DFT results

rVV10 run on CuAu-ordered CuGaS2 (P-4m2) finished: unit cell volume (Z = 1) = 77.81 Å³, volume per atom = 19.45 Å³
PET-OMat-S (machine-learned potential) run on tetragonal Pd-Ag compound Pd3Ag (No. 139) finished: volume of the conventional unit cell = 126.8 Å³, number of atoms in the cell = 8
r2SCAN run on Y4CuAl12 (Im-3m) finished: volume of the unit cell (34 atoms) = 635.8 Å³
r2SCAN run on Cu2ZrCl6 (C2/m) finished: cell volume V = 453.8 Å³, number of atoms in the cell = 18, volume per atom = 25.21 Å³
PET-OMat-S (machine-learned potential) run on Rh2Ni3 (Immm) finished: unit-cell volume = 122.1 Å³, number of formula units Z = 2
r2SCAN+U run on monoclinic Rb6Co2O7 (rubidium cobalt oxide) (No. 14) finished: cell volume V = 609.0 Å³, number of formula units Z = 2
PBE+U run on orthorhombic Sr2TaVO7 (strontium tantalum vanadium oxide) (No. 63) finished: volume of the unit cell (44 atoms) = 588.7 Å³, volume per atom = 13.38 Å³
r2SCAN run on K2Rb2CdP2 (R3m) finished: cell volume (hexagonal axes, 21 atoms) = 807.5 Å³
r2SCAN run on orthorhombic CdZnS2 (cadmium zinc sulfide) (No. 46) finished: conventional cell volume = 716.0 Å³, number of formula units Z = 8
MACE-MPA-0 (machine-learned potential) run on tetragonal ordered Ba0.5Sr0.5Hf0.5Ti0.5O3 (No. 129) finished: unit cell volume = 273.2 Å³, number of atoms in the cell = 20
r2SCAN run on tetragonal KMnTe2 (potassium manganese telluride) (No. 119) (remark: doubtful: it relaxed to a cell whose proportions differ from the given one's by over 8%) finished: unit cell volume (8 atoms) = 269.3 Å³
optB88-vdW run on rhombohedral Cs4AlNbBr12 (cesium aluminum niobium bromide) (No. 166) finished: volume of the conventional unit cell (hexagonal axes) = 1852 Å³, number of formula units Z = 3, volume per atom = 34.29 Å³
r2SCAN+D3(BJ) run on WSTe (P-6m2) finished: cell volume V (6 atoms) = 128.2 Å³
SevenNet-0 (machine-learned potential) run on rhombohedral Ba2LaTaO6 (barium lanthanum tantalum oxide) (No. 148) finished: conventional cell volume (hexagonal axes, 30 atoms) = 497.9 Å³
SevenNet-l3i5 (machine-learned potential) run on NaSnS2 (P4/mmm) finished: cell volume V (4 atoms) = 86.58 Å³
r2SCAN+rVV10 run on BF3 (P41212) finished: unit cell volume = 201.6 Å³, number of formula units Z = 4
PET-OMat-S (machine-learned potential) run on orthorhombic Ti3Mn3IrRh2Sn3 (No. 44) finished: unit cell volume = 361.2 Å³, number of formula units Z = 2
r2SCAN run on triclinic Ca-La-Ru compound CaLa3Ru (No. 1) finished: cell volume = 356.7 Å³, number of formula units Z = 2, volume per atom = 35.67 Å³
PBEsol run on trigonal CaAlSnH (calcium aluminum tin hydride) (No. 156) finished: conventional cell volume (Z = 1) = 79.22 Å³
PBE run on L12 ScGa3 finished: unit-cell volume (4 atoms) = 69.85 Å³
PBEsol run on orthorhombic Mo-Sn-Pb compound Mo2Sn3Pb (No. 42) finished: volume of the unit cell (Z = 4) = 498.8 Å³
r2SCAN run on cubic Mn-V-Sn compound Mn2VSn (No. 225) finished: volume of the unit cell (Z = 4) = 256.0 Å³, volume per atom = 16.00 Å³
PBE run on tetragonal TiH2 finished: conventional cell volume = 43.12 Å³, number of formula units Z = 2
r2SCAN run on YCoNi4 (Pmc21) finished: cell volume V = 160.8 Å³, number of atoms in the cell = 12
rev-vdW-DF2 run on orthorhombic ordered Mo0.25W0.75Te2 (No. 44) finished: unit cell volume = 610.5 Å³, number of atoms in the cell = 24
PET-MAD-S 1.6 (machine-learned potential) run on rhombohedral NaSe (sodium selenide) (No. 160) finished: conventional cell volume (hexagonal axes, 12 atoms) = 307.5 Å³
PET-OMat-S (machine-learned potential) run on triclinic Ga3NPSb (No. 1) finished: volume of the unit cell (6 atoms) = 118.0 Å³, volume per atom = 19.66 Å³
r2SCAN run on rhombohedral MgPd3O7 (magnesium palladium oxide) (No. 148) finished: cell volume (hexagonal axes) = 790.0 Å³, number of formula units Z = 6, volume per atom = 11.97 Å³
r2SCAN run on BiMnRuO6 (P42nm) finished: volume of the unit cell (18 atoms) = 208.4 Å³
PBEsol run on trigonal GaBP2 (No. 156) finished: volume of the conventional unit cell (4 atoms) = 62.24 Å³
PET-MAD-S 1.6 (machine-learned potential) run on triclinic La5YP2S4 (No. 1) finished: cell volume = 305.5 Å³, number of atoms in the cell = 12, volume per atom = 25.46 Å³
r2SCAN+rVV10 run on Tl2BiAs (I-42d) finished: unit cell volume (Z = 4) = 558.1 Å³